Computed values

At the r2SCAN with HSE06 band edges level, a C dopant on an O site (C$_{\mathrm{O}}$) in monoclinic Hf$_{3}$O$_{3}$N$_{2}$ (Cm) (Wyck. 2a, frac. coords. 0.11 0 0.18) (remark: further charges may be stable) shows a zero phonon line (electron capture at charge +4) of 2.36 eV, a relaxation energy (electron capture at charge +4) of 0.75 eV, a mean phonon energy (electron capture at charge +4) of 64 meV, a lower bound on the Huang Rhys factor (electron capture at charge +4) of 11.8, a classical barrier to nonradiative capture (electron capture at charge +4) of 0.85 eV and an emission peak if radiative (electron capture at charge +4) of 1.61 eV.

At the r2SCAN with HSE06 band edges level, a C dopant on a N site (C$_{\mathrm{N}}$) in tetragonal Ca$_{2}$ZnN$_{2}$ (I4/mmm) shows a zero phonon line (hole capture at charge -1) of 1.00 eV, a relaxation energy (hole capture at charge -1) of 0.35 eV, a mean phonon energy (hole capture at charge -1) of 49 meV, a lower bound on the Huang Rhys factor (hole capture at charge -1) of 7.2, a classical barrier to nonradiative capture (hole capture at charge -1) of 0.30 eV and an emission peak if radiative (hole capture at charge -1) of 0.65 eV.

At the r2SCAN with HSE06 band edges level, As on S's site in Zn3P2S8 (P-4n2) (site 8i at 0.02 0.75 0.86) shows a zero phonon line (electron capture at charge 0) of 2.01 eV, a relaxation energy (electron capture at charge 0) of 0.57 eV, a mean phonon energy (electron capture at charge 0) of 30 meV, a lower bound on the Huang Rhys factor (electron capture at charge 0) of 18.8, a classical barrier to nonradiative capture (electron capture at charge 0) of 0.91 eV and an emission peak if radiative (electron capture at charge 0) of 1.44 eV.

According to r2SCAN with HSE06 band edges, N on O's site in Sn2O(SO4) (P-421c) (site 8e at 0.17 0.19 0.65) (remark: further charges may be stable) has a zero phonon line (electron capture at charge 0) of 3.51 eV, a relaxation energy (electron capture at charge 0) of 1.41 eV, a mean phonon energy (electron capture at charge 0) of 54 meV, a classical barrier to nonradiative capture (electron capture at charge 0) of 0.79 eV, an emission peak if radiative (electron capture at charge 0) of 2.11 eV and an emission width at 300 K (electron capture at charge 0) of 0.73 eV.

At the r2SCAN+rVV10 with HSE06 band edges level, interstitial Cu (Cu$_{\mathrm{i}}$) in I-copper tungsten sulfide (I$\bar{4}$2m) shows a zero phonon line (hole capture at charge 0) of 1.75 eV, a relaxation energy (hole capture at charge 0) of 0.03 eV, an emission peak if radiative (hole capture at charge 0) of 1.72 eV and an emission width at 300 K (hole capture at charge 0) of 0.09 eV.

According to r2SCAN with HSE06 band edges, N on O's site in ZnSeO3 (Pnma) (site 8d at 0.19 0.08 0.37) has a zero phonon line (electron capture at charge 0) of 3.46 eV, a relaxation energy (electron capture at charge 0) of 1.07 eV, a mean phonon energy (electron capture at charge 0) of 54 meV, a lower bound on the Huang Rhys factor (electron capture at charge 0) of 19.9, a classical barrier to nonradiative capture (electron capture at charge 0) of 1.32 eV and an emission peak if radiative (electron capture at charge 0) of 2.38 eV.

At the r2SCAN+rVV10 with HSE06 band edges level, Se on Zn's site in CdZnSe2 (Pmn21) shows a zero phonon line (hole capture at charge -2) of 1.15 eV, a relaxation energy (hole capture at charge -2) of 0.27 eV, an emission peak if radiative (hole capture at charge -2) of 0.87 eV and an emission width at 300 K (hole capture at charge -2) of 0.28 eV.

At the r2SCAN with HSE06 band edges level, an O-site vacancy (V$_{\mathrm{O}}$) in beta-lithium orthophosphate (Wyck. 2a, frac. coords. 0 0.82 0.83) (remark: further charges may be stable) shows a zero phonon line (electron capture at charge +1) of 5.30 eV, a relaxation energy (electron capture at charge +1) of 1.77 eV, a mean phonon energy (electron capture at charge +1) of 81 meV, a lower bound on the Huang Rhys factor (electron capture at charge +1) of 21.9, a classical barrier to nonradiative capture (electron capture at charge +1) of 1.76 eV and an emission peak if radiative (electron capture at charge +1) of 3.53 eV.

At the r2SCAN with HSE06 band edges level, a Sb dopant on a Ge site (Sb$_{\mathrm{Ge}}$) in trigonal barium tetragermanate (P321) (Wyckoff site 6g, x = 0.15, y = 0.66, z = 0.59) (remark: The perfect crystal gains by a distortion that a defect or a carrier set off in another calculation, so it is probably unstable at 0 K, and these numbers are for the undistorted form) shows a zero phonon line (hole capture at charge -1) of 3.30 eV, a relaxation energy (hole capture at charge -1) of 1.50 eV, a mean phonon energy (hole capture at charge -1) of 47 meV, a classical barrier to nonradiative capture (hole capture at charge -1) of 0.54 eV, an emission peak if radiative (hole capture at charge -1) of 1.79 eV and an emission width at 300 K (hole capture at charge -1) of 0.74 eV.

According to r2SCAN with HSE06 band edges, a Ba-site vacancy (V$_{\mathrm{Ba}}$) in rhombohedral Ba$_{2}$Mg(BO$_{3}$)$_{2}$ (R$\bar{3}$m) (remark: further charges may be stable) has a zero phonon line (electron capture at charge -1) of 5.12 eV, a relaxation energy (electron capture at charge -1) of 1.12 eV, a mean phonon energy (electron capture at charge -1) of 80 meV, a lower bound on the Huang Rhys factor (electron capture at charge -1) of 14.0, a classical barrier to nonradiative capture (electron capture at charge -1) of 3.56 eV and an emission peak if radiative (electron capture at charge -1) of 4.00 eV.

At the r2SCAN+rVV10 with HSE06 band edges level, a Re dopant on a W site (Re$_{\mathrm{W}}$) in hexagonal WMoSe$_{4}$ (P$\bar{6}$m2) shows a zero phonon line (hole capture at charge 0) of 1.06 eV, a relaxation energy (hole capture at charge 0) of 0.20 eV, a mean phonon energy (hole capture at charge 0) of 16 meV, a lower bound on the Huang Rhys factor (hole capture at charge 0) of 12.3, a classical barrier to nonradiative capture (hole capture at charge 0) of 0.95 eV and an emission peak if radiative (hole capture at charge 0) of 0.87 eV.

At the r2SCAN+rVV10 with HSE06 band edges level, H in an interstitial position (H$_{\mathrm{i}}$) in monoclinic Rb$_{2}$AgAs$_{3}$Se$_{6}$ (P2$_{1}$/c) shows a zero phonon line (hole capture at charge 0) of 1.39 eV, a relaxation energy (hole capture at charge 0) of 0.45 eV, a mean phonon energy (hole capture at charge 0) of 16 meV, a lower bound on the Huang Rhys factor (hole capture at charge 0) of 28.5, a classical barrier to nonradiative capture (hole capture at charge 0) of 0.49 eV and an emission peak if radiative (hole capture at charge 0) of 0.94 eV.

At the r2SCAN+rVV10 with HSE06 band edges level, an As dopant on a Se site (As$_{\mathrm{Se}}$) in monoclinic indium sesquiselenide (Cc) (Wyck. 4a, frac. coords. 0.18 0.08 0.39) shows a zero phonon line (electron capture at charge 0) of 1.13 eV, a relaxation energy (electron capture at charge 0) of 0.20 eV, a mean phonon energy (electron capture at charge 0) of 16 meV and an emission peak if radiative (electron capture at charge 0) of 0.93 eV.

At the r2SCAN with HSE06 band edges level, a Se dopant on a P site (Se$_{\mathrm{P}}$) in beta-zinc diphosphide (on the 4e position, fractional coordinates 0.38, 0.57, 0.72) shows a zero phonon line (electron capture at charge +1) of 0.80 eV, a relaxation energy (electron capture at charge +1) of 0.23 eV, a mean phonon energy (electron capture at charge +1) of 29 meV, a lower bound on the Huang Rhys factor (electron capture at charge +1) of 8.0, a classical barrier to nonradiative capture (electron capture at charge +1) of 0.35 eV and an emission peak if radiative (electron capture at charge +1) of 0.57 eV.

At the HSE level, an As dopant on a N site (As$_{\mathrm{N}}$) in α-trisilicon tetranitride (6c site (0.0, 0.69, 0.04)) (remark: further charges may be stable) shows a zero phonon line (electron capture at charge +1) of 4.91 eV, a relaxation energy (electron capture at charge +1) of 0.82 eV, a mean phonon energy (electron capture at charge +1) of 79 meV, a lower bound on the Huang Rhys factor (electron capture at charge +1) of 10.3, a classical barrier to nonradiative capture (electron capture at charge +1) of 5.09 eV and an emission peak if radiative (electron capture at charge +1) of 4.09 eV.

According to r2SCAN+rVV10 with HSE06 band edges, a Ga-site vacancy (V$_{\mathrm{Ga}}$) in monoclinic BaGa$_{2}$As$_{2}$ (P2$_{1}$/c) (on the 4e position, fractional coordinates 0.44, 0.01, 0.76) has a zero phonon line (hole capture at charge -3) of 1.03 eV, a relaxation energy (hole capture at charge -3) of 0.31 eV, a mean phonon energy (hole capture at charge -3) of 14 meV, a lower bound on the Huang Rhys factor (hole capture at charge -3) of 21.8, a classical barrier to nonradiative capture (hole capture at charge -3) of 0.41 eV and an emission peak if radiative (hole capture at charge -3) of 0.72 eV.

At the r2SCAN with HSE06 band edges level, a Li dopant on a Cd site (Li$_{\mathrm{Cd}}$) in tetragonal Cd$_{5}$OS$_{4}$ (I$\bar{4}$m2) (on the 4e position, fractional coordinates 0, 0, 0.22) (remark: further charges may be stable) shows a zero phonon line (electron capture at charge 0) of 1.05 eV, a relaxation energy (electron capture at charge 0) of 0.67 eV, a mean phonon energy (electron capture at charge 0) of 24 meV, a lower bound on the Huang Rhys factor (electron capture at charge 0) of 28.1 and a classical barrier to nonradiative capture (electron capture at charge 0) of 0.06 eV.

According to r2SCAN with HSE06 band edges, a La dopant on a Ti site (La$_{\mathrm{Ti}}$) in cubic perovskite strontium titanium oxide (remark: The perfect crystal gains by a distortion that a defect or a carrier set off in another calculation, so it is probably unstable at 0 K, and these numbers are for the undistorted form) has a zero phonon line (electron capture at charge 0) of 2.64 eV, a relaxation energy (electron capture at charge 0) of 1.35 eV, a mean phonon energy (electron capture at charge 0) of 63 meV, a lower bound on the Huang Rhys factor (electron capture at charge 0) of 21.5, a classical barrier to nonradiative capture (electron capture at charge 0) of 0.31 eV and an emission peak if radiative (electron capture at charge 0) of 1.29 eV.

According to r2SCAN+rVV10 with HSE06 band edges, H in an interstitial position (H$_{\mathrm{i}}$) in tetragonal NaLi$_{2}$CuBr$_{4}$ (I$\bar{4}$2m) has a zero phonon line (electron capture at charge 0) of 2.25 eV, a relaxation energy (electron capture at charge 0) of 1.31 eV, a mean phonon energy (electron capture at charge 0) of 45 meV, a classical barrier to nonradiative capture (electron capture at charge 0) of 0.17 eV, an emission peak if radiative (electron capture at charge 0) of 0.95 eV and an emission width at 300 K (electron capture at charge 0) of 0.68 eV.

According to r2SCAN+rVV10 with HSE06 band edges, a F dopant on a Se site (F$_{\mathrm{Se}}$) in monoclinic CsTeSe$_{3}$ (P2$_{1}$/c) (on the 4e position, fractional coordinates 0.12, 0.6, 0.47) (remark: further charges may be stable) has a zero phonon line (electron capture at charge 0) of 0.75 eV, a relaxation energy (electron capture at charge 0) of 0.13 eV, an emission peak if radiative (electron capture at charge 0) of 0.62 eV and an emission width at 300 K (electron capture at charge 0) of 0.19 eV.

According to r2SCAN+rVV10 with HSE06 band edges, interstitial Si in CdSiSb2 (I-42d) has a zero phonon line (electron capture at charge +2) of 0.59 eV, a relaxation energy (electron capture at charge +2) of 0.10 eV, a mean phonon energy (electron capture at charge +2) of 17 meV, a lower bound on the Huang Rhys factor (electron capture at charge +2) of 6.2, a classical barrier to nonradiative capture (electron capture at charge +2) of 0.55 eV and an emission peak if radiative (electron capture at charge +2) of 0.48 eV.

According to r2SCAN with HSE06 band edges, an Al dopant on a Ti site (Al$_{\mathrm{Ti}}$) in cubic Ba$_{2}$ZrTiO$_{6}$ (Fm$\bar{3}$m) has a zero phonon line (electron capture at charge 0) of 3.28 eV, a relaxation energy (electron capture at charge 0) of 0.98 eV, a mean phonon energy (electron capture at charge 0) of 56 meV, a lower bound on the Huang Rhys factor (electron capture at charge 0) of 17.3, a classical barrier to nonradiative capture (electron capture at charge 0) of 1.35 eV and an emission peak if radiative (electron capture at charge 0) of 2.30 eV.

At the r2SCAN with HSE06 band edges level, a Lu-site vacancy (V$_{\mathrm{Lu}}$) in M'-type lutetium orthotantalate (remark: further charges may be stable) shows a zero phonon line (electron capture at charge -2) of 4.18 eV, a relaxation energy (electron capture at charge -2) of 1.44 eV, a mean phonon energy (electron capture at charge -2) of 57 meV, a lower bound on the Huang Rhys factor (electron capture at charge -2) of 25.2, a classical barrier to nonradiative capture (electron capture at charge -2) of 1.30 eV and an emission peak if radiative (electron capture at charge -2) of 2.74 eV.

According to r2SCAN with HSE06 band edges, a N dopant on an O site (N$_{\mathrm{O}}$) in tetragonal K$_{2}$Na$_{4}$Be$_{2}$O$_{5}$ (P4$_{2}$/mnm) (8j site at (0.23, 0.23, 0.36)) has a zero phonon line (hole capture at charge -1) of 3.18 eV, a relaxation energy (hole capture at charge -1) of 0.86 eV, a mean phonon energy (hole capture at charge -1) of 73 meV, a lower bound on the Huang Rhys factor (hole capture at charge -1) of 11.7, a classical barrier to nonradiative capture (hole capture at charge -1) of 1.57 eV and an emission peak if radiative (hole capture at charge -1) of 2.32 eV.